Computed values

Formula & Symmetry & Functional & Result \\
\hline
AgPN2 & I-42d & PBEsol & unit cell volume 174.3 Å³; number of atoms in the cell 16; volume per atom 10.89 Å³ \\
CuFeSe2 & P-42m & r2SCAN+rVV10 & unit cell volume (8 atoms) 166.6 Å³ \\